First-principles data

1. SrGe/Ge (111): r2SCAN interfacial energy per unit area (γ_int) 0.34 J m-2
2. NbTe8V3 (Cm): HSE06 calculated band gap 0.0 eV
3. LuNiAl4 (Cmcm): r2SCAN Lu-site V_zz 12.8 ×10²¹ V/m², asymmetry parameter η of the Lu EFG tensor 0.20, magnitude of the Lu quadrupole coupling constant 1078 MHz, highest nuclear quadrupole resonance frequency of lutetium 230 MHz, Ni-site V_zz -2.05 ×10²¹ V/m², asymmetry parameter η of the Ni EFG tensor 0.89
4. Ca5P8 (C2/m), at 300 K: r2SCAN frequency ω at which the normalized cumulative κ_L of 100 nm grains reaches 50% 100 cm⁻¹, frequency ω at which the normalized cumulative κ_L of 100 nm grains reaches 90% 204 cm⁻¹
5. AlGaSe2Te2Zn (P1): r²SCAN and r²SCAN+rVV10 low-frequency dielectric constant 10
6. NiZn2 (P4/mmm): r2SCAN magnitude of the Zn quadrupole coupling constant 30.1 MHz, highest nuclear quadrupole resonance frequency of zinc 8.56 MHz
7. Na2AsTe2 (P212121): r²SCAN+rVV10 average Bader volume of Na 10.5 Å^3, average Bader volume of As 26.1 Å^3, average Bader volume of Te 49.8 Å^3
8. IrMg4Rh3 (R-3m), (10-10) slab, 3.8 Å film: HSE06 electron work function 3.2 eV
9. GdSiBO5 (P31): r2SCAN per-atom electron population of the occupied Gd(5d) states 1.1, centroid of the occupied Gd 5d PDOS (E_VBM = 0) -3.14 eV, per-atom electron population of the occupied Gd(4f) states 7.1, centroid of the occupied Gd 4f PDOS (E_VBM = 0) -2.78 eV, per-atom electron population of the occupied Si(3p) states 0.9, centroid of the occupied Si 3p PDOS (E_VBM = 0) -4.41 eV
10. ZnCrPa2O8 (C2/m): r2SCAN magnitude of the Cr quadrupole coupling constant 34.0 MHz, highest nuclear quadrupole resonance frequency of chromium 17.8 MHz
11. CoGa3Pt12 (P4/mmm): r2SCAN magnetic moment 0.2 μB/atom
12. O7SeY3 (C2221): r2SCAN Se-site V_zz 10.3 ×10²¹ V/m², asymmetry parameter η of the Se EFG tensor 0.32
13. C2CaO6Zn (R-3), point defect V_Ca, in the growth that favours it most: r²SCAN with HSE06 band edges defect formation energy of the +2 charge state for E_F at the valence band edge 2.61 eV, defect formation energy of the 0 charge state for E_F at the valence band edge 4.58 eV, defect formation energy of the -1 charge state for E_F at the valence band edge 4.61 eV, defect formation energy of the -2 charge state for E_F at the valence band edge 6.65 eV
14. Al2FeS4 (I-42m): r2SCAN incompressibility 50 GPa
15. Hf2O (Pnnm): r2SCAN (remark: metallic, and in good metals electrons carry most of the heat) κ_e (Wiedemann–Franz, 300 K) 28 W/m·K, B/G ratio 1.54, longitudinal elastic wave velocity (v_l) 5.02 km s⁻¹, S-wave velocity V_S 2.96 km s⁻¹, average sound velocity 3.28 km s⁻¹, Debye temp. 394 K, κ_ph,min 0.99 W/m·K
16. La2YAg2Al7 (R-3m): r2SCAN mean Bader charge on lanthanum atoms 1.09 e, mean Bader charge on yttrium atoms 1.66 e, mean Bader charge on silver atoms -1.58 e, mean Bader charge on aluminum atoms -0.10 e
17. α-Ga2O3, -2.4% biaxial strain in the (10-10) plane: HISS calculated smallest direct gap 6.254 eV; vs measured: unstrained Ga2O3 (α (corundum), R-3c): smallest direct gap = 5.3 eV
18. LaRbSe2 (R-3m), on the lattice of RbLaS2: HSE06 calculated band gap 2.9 eV
19. Dy2Hg3Sn3 (Pmmm): PBEsol resistivity ρ at 300 K 22 μΩ-cm
20. CrRh9V2 (P4/mmm): r2SCAN (remark: metallic, and in good metals electrons carry most of the heat) B/G ratio 1.62, longitudinal elastic wave velocity (v_l) 6.53 km s⁻¹, S-wave velocity V_S 3.80 km s⁻¹, average sound velocity 4.21 km s⁻¹, Debye temp. 527 K, κ_ph,min 1.4 W/m·K
21. AgIr4Sc5 (P4/mmm): r2SCAN ΔE_f -1.0 eV atom⁻¹
22. 2H-AsGa, point defect Sn_Ga: r²SCAN with HSE06 band edges transition level ε(+1/0) measured from the VBM 1.34 eV, donor ionization energy (+1/0) 0.01 eV; vs measured: AsGa (F-43m): defect level below the conduction band = 5.817 meV, or 0.005817 eV (for Sn, donor, Ga site), defect level below the conduction band = 0.006 eV (for Sn, shallow donor)
23. Cr2Fe5 (I4/mmm), (001) slab, 9.6 Å film: PBEsol electron work function 4.1 eV
24. Hf2TeS3 (C2/m): HSE06 calculated minimum direct band gap 0.65 eV, calculated energy gap including spin-orbit interaction 0.47 eV
25. AuLa2Pt (P21/m): r2SCAN second-order elastic constant C11 94.3 GPa, second-order elastic constant C12 72.2 GPa, second-order elastic constant C13 58.6 GPa, second-order elastic constant C22 109 GPa, second-order elastic constant C23 71.5 GPa, second-order elastic constant C33 98.4 GPa
26. La2SiZn3 (Fmmm): r2SCAN mean Bader charge on lanthanum atoms 1.42 e, mean Bader charge on zinc atoms -0.55 e, mean Bader charge on silicon atoms -1.20 e
27. BiCu3Te4 (I4/mmm): PET-OMat-S (machine-learned potential) incompressibility 62 GPa
28. InHf2TaO8 (I-42m): HSE06 calculated minimum direct band gap 4.61 eV, calculated energy gap including spin-orbit interaction 4.56 eV
29. CdK2Pb (Cmcm), p-type conduction: r²SCAN+SOC (remark: The undoped crystal's own electrons and holes change the coefficient by 10 μV/K or more up to 10¹⁸ per cm³ at 300 K, up to 10²⁰ at 600 K and up to 10²⁰ at 900 K, and the second set's often at heavier doping and lower temperature too. Those values, of which some even have their sign reversed, hang on the gap, and on giving electrons and holes the same relaxation time. r2SCAN usually makes a gap too narrow. HSE06 gives these bands a gap of 0.36 eV) (PF/τ)_max (300 K) 21 ×10¹⁰ W/(m K² s), (PF/τ)_max (600 K) 37 ×10¹⁰ W/(m K² s), (PF/τ)_max (900 K) 42 ×10¹⁰ W/(m K² s)
30. Ir5Pt (Cmmm), +1% biaxial strain in the (001) plane: HSE06 calculated band gap 0.0 eV
31. Co2Ir (C2/m): r2SCAN resistivity–mean free path product along the worst axis 8.42 ×10⁻¹⁶ Ω m², degree of spin polarization of the current 16 %
32. CaIr4Si4Zr (P4/mmm): r2SCAN modulus of rigidity (G) 108 GPa, Young's modulus 273 GPa, Poisson's coefficient ν 0.26, D_calc 10.5 g/cc, bulk modulus (K) 186 GPa, universal anisotropy index A^U 0.19